Computed values

r2SCAN meta-GGA run on BaCrS3 in P63/mmc finished: E above hull = 93 meV/atom, cohesion energy = 4.32 eV atom⁻¹, total density of states (TDOS) at E_F = 0.83 per eV per atom, unrenormalized Sommerfeld coefficient γ_0 = 9.75 mJ/(mol K²), ρ = 4.29 g/cm^3